First-principles data

formula; symmetry; case; method; first-shell F bond distance (max.) [angstrom]; strain component in the direction normal to (001) [%]
Cs2TiF4Cl2; C2/m; +0.8% (001) biaxial strain; GGA-PBEsol; 1.854; -1.049